DFT results

HSE06 gives ScAgTe2 in P-421m a volume of the conventional unit cell (Z = 2) of 214.3 Å³.
GFN1-xTB (tight binding) predicts that ordered Si0.5Ge0.5 in P63/mmc has a volume of the conventional unit cell of 74.36 Å³, a number of atoms in the cell of 4 and a volume per atom of 18.59 Å³.
AM05 predicts that AlB8Nb2Ta in P6/mmm has a volume of the conventional unit cell of 107.8 Å³, a number of formula units Z of 1 and a volume per atom of 8.982 Å³.
r2SCAN predicts that AuRhTa in I4mm has a volume of the conventional unit cell of 98.04 Å³, a number of atoms in the cell of 6 and a volume per atom of 16.34 Å³.
PBE predicts that Be15Cu2Sc2 in R-3m has a volume of the conventional unit cell (hexagonal axes) of 562.0 Å³ and a number of formula units Z of 3.
LDA gives CsCl-type AuMg a volume of the conventional unit cell (Z = 1) of 33.28 Å³.
PW91 predicts that PtNi3Al4 in R3 has a volume of the conventional unit cell (hexagonal axes, 24 atoms) of 313.7 Å³ and a volume per atom of 13.07 Å³.
PBEsol predicts that cubic Laves phase Pd2Sr has a volume of the conventional unit cell of 470.5 Å³ and a number of formula units Z of 8.
r2SCAN+rVV10 gives Cs2TcCl4F2 in C2/m a volume of the conventional unit cell (18 atoms) of 466.2 Å³ and a volume per atom of 25.90 Å³.
r2SCAN+U predicts that Bi2FeCrO6 in R3 has a volume of the conventional unit cell (hexagonal axes) of 367.8 Å³, a number of atoms in the cell of 30 and a volume per atom of 12.26 Å³.
PW91 gives rock-salt AgCl in Fm-3m a volume of the conventional unit cell of 175.7 Å³ and a number of formula units Z of 4.
MACE-MPA-0 (machine-learned potential) predicts that Pb3Si in R3m has a volume of the conventional unit cell (hexagonal axes) of 429.5 Å³ and a number of formula units Z of 3.
HSE06 gives Ag2S2SiTe2Zn in Fmm2 a volume of the conventional unit cell (Z = 4) of 813.5 Å³ and a volume per atom of 25.42 Å³.
r2SCAN gives ordered Sn0.2Ge0.2Si0.6 in Imm2 a volume of the conventional unit cell of 464.4 Å³ and a number of atoms in the cell of 20.
vdW-DF3-opt2 gives ZnAsP in Cm a volume of the conventional unit cell (6 atoms) of 107.5 Å³.
PBE predicts that GeO12Si4Sn in C2 has a volume of the conventional unit cell of 512.2 Å³ and a number of atoms in the cell of 36.